| Formula | Symmetry | Case | Functional | Result | experiment |
|---|---|---|---|---|---|
| Ti3Al | P63/mmc, #194 | - | PBEsol+DMFT | electronic heat capacity coefficient 7.760 mJ/(mol K²) | - |
| La4Sn2Si | C2/m, #12 | - | r²SCAN | energy above the hull (EAH) 63 meV atom⁻¹; cohesive energy 4.66 eV atom⁻¹; N(E_F) 0.48 per eV per atom; Sommerfeld parameter γ from the bare DOS at E_F 7.91 mJ/(mol K²); calculated density 6.03 g/cm3; ΔE_f with SOC -0.814 eV atom⁻¹ | - |
| CsAuCl4 | C2/c, #15 | - | r2SCAN+rVV10 | phonon entropy at 50 K 60.0 J/(mol K); phonon entropy at 100 K 120.6 J/(mol K); phonon entropy at 200 K 203.4 J/(mol K); phonon entropy at 298 K 258.0 J/(mol K); phonon entropy at 600 K 358.8 J/(mol K); phonon entropy at 1000 K 434.4 J/(mol K) | - |
| infinite-layer GdNiO2 | - | external pressure of 8 GPa | PBEsol+DMFT | electronic heat capacity coefficient 19.080 mJ/(mol K²) | - |
| Pd3Sn | Fm-3m, #225 | fixed Ni3Sn cell | PBEsol+DMFT | electronic heat capacity coefficient 2.976 mJ/(mol K²) | - |
| HfTaNbC3 | I4mm, #107 | - | PBEsol+DMFT | electronic heat capacity coefficient 4.470 mJ/(mol K²) | - |
| Y6Pd2Si | P-62m, #189 | - | r²SCAN | energy above the hull (EAH) 98 meV atom⁻¹; cohesive energy 4.73 eV atom⁻¹; N(E_F) 0.51 per eV per atom; Sommerfeld parameter γ from the bare DOS at E_F 10.89 mJ/(mol K²); calculated density 5.59 g/cm3 | - |
| ThCuAsSe | P21/c, #14 | element: Cu | r2SCAN, harmonic | edge wavenumber ratio ν_high/ν_low for the first gap in the r2SCAN lattice vibration spectrum (1 in the absence of a gap) 1; zero-point energy (r2SCAN) 24.7 meV atom⁻¹; DFT (r2SCAN) vibrational entropy at T = 298 K 154.8 J/(mol K); r2SCAN Cu-projected mean phonon frequency ⟨ω⟩ 126 cm-1; Cu-sublattice mean force constant at the r2SCAN level 67 N/m; single-axis r.m.s. atomic displacement √⟨u²⟩ of Cu at T = 0 K (r2SCAN meta-GGA) 0.0492 angstrom | - |
| La3P | Pnma, #62 | - | r2SCAN+rVV10 | energy above the hull (EAH) 31 meV atom⁻¹; cohesive energy 4.94 eV atom⁻¹; N(E_F) 0.78 per eV per atom; Sommerfeld parameter γ from the bare DOS at E_F 7.36 mJ/(mol K²); calculated density 6.35 g/cm3 | - |
| Cu3Sn with 2/10 of the Sn sublattice occupied by Zn | - | - | r²SCAN | volume change on formation from the elements -8.09 %; Δ_fH -0.01020 eV/atom; signed distance to the convex hull of competing phases (negative if stable) 0.022 eV/atom | - |
| RuPt2Ni2Al5(110) surface | P4mm, #99 | 4.2 Å thick layer | PBEsol+DMFT | electronic heat capacity coefficient 15.66 mJ/(mol K²) | - |
| KCrF3 | C2/m | - | r2SCAN+U | C_V at 50 K 32.5 J/(mol K); C_V at 100 K 68.5 J/(mol K); C_V at 200 K 99.5 J/(mol K); C_V at 298 K 111.0 J/(mol K); C_V at 600 K 121.0 J/(mol K); C_V at 1000 K 123.5 J/(mol K) | - |
| BaAgAu2Ga2 | P-3m1, #164 | - | r²SCAN | energy above the hull (EAH) 29 meV atom⁻¹; cohesive energy 3.40 eV atom⁻¹; N(E_F) 0.39 per eV per atom; Sommerfeld parameter γ from the bare DOS at E_F 5.46 mJ/(mol K²); calculated density 9.54 g/cm3; ΔE_f with SOC -0.503 eV atom⁻¹ | - |
| TiCrP | P-62m, #189 | - | PBEsol+DMFT | electronic heat capacity coefficient 5.484 mJ/(mol K²) | - |
| Cu3SbSe4 | I-42m | - | r²SCAN | phonon entropy at 50 K 48.0 J/(mol K); phonon entropy at 100 K 125.6 J/(mol K); phonon entropy at 200 K 240.8 J/(mol K); phonon entropy at 298 K 316.0 J/(mol K); phonon entropy at 600 K 452.0 J/(mol K); phonon entropy at 1000 K 553.6 J/(mol K) | standard entropy 358 J/(mol K) (298 K, EMF) |
| Cu2ZnSnSe2S2 | Fmm2, #42 | - | r2SCAN, harmonic, at constant volume | lattice specific heat at 298 K in the harmonic approximation (r2SCAN) 186.4 J/(mol K) | - |